Simulation summary

| Formula | Symmetry | Case | Method | Theoretical energy band gap [eV] | experiment |
|---|---|---|---|---|---|
| Pt2Se6Sn | C2/m | +0.5% uniaxial strain along [010] | HSE06+D3(BJ) | 0.95 | - |
| Ca2F9HgRb3 | P-3m1 | - | HSE | 5.70 | - |
| C2Cr3La2LiO12 | P-1 | - | r²SCAN | 2.54 | - |
| Ni5PTe2 | I4/mmm | on the lattice of Ni5AsTe2 | rVV10 | 0.00 | - |
| ScNb2Si2 | P4/mbm | - | OFR2 | 0.00 | - |
| Ba2O3Sr | C2/m | C2 order | DFT-LDA | 2.19 | - |
| WOF4 | I4 | - | HSE | 6.31 | - |
| Au6Ge2Sn | C2/m | - | HSE | 0.00 | - |
| GeS0.5Se1.5 | I-42d | random solid solution | HSE | 2.55 | - |
| C8H2Cl4O4 | C2/m | at 3 GPa | evGW0@r2SCAN | 5.79 | - |
| BeZnSe2 | Pm | - | GW (G₀W₀@r2SCAN) | 3.78 | - |
| GdSbSO2 | Cm | - | SCAN0 | 3.21 | - |
| W3S2Se4 | P3m1 | +1.5% uniaxial strain along [11-20], other dimensions held | r2SCAN+rVV10 | 0.62 | - |
| Sr3BiBr3 | Pm-3m | - | DD-r2SCANH | 2.83 | - |
| wurtzite AlP | - | -1.5% biaxial strain in the (0001) plane | GW (G₀W₀@PBEsol) | 2.71 | unstrained AlP (sphalerite, F-43m): band gap = 2.5 eV (298 K) |
| Ag3Cs3P2 | R-3m | - | v2-sregTM | 1.54 | - |
| BiCs5O | Immm | - | HSE | 0.68 | - |
| Ra2YMoO6 | Fm-3m | - | HSE | 0.00 | - |
| AcNb2O7Tl | P4/mmm | - | HSE | 3.09 | - |
| Tl2U3HfO12 | R-3m | - | HSE | 3.64 | - |
| CuLaTe2 | Pnma | - | HSE | 1.46 | - |
| MoW3 | Ama2 | - | HSE | 0.00 | - |
| Ca3IrNaO6 | R-3c | - | HSE | 1.41 | - |
| SeTeZn2 | I-42d | - | PBEsol+D3(BJ) | 1.29 | ZnSe0.5Te0.5 (alloy, F-43m): band gap = 2.12 eV |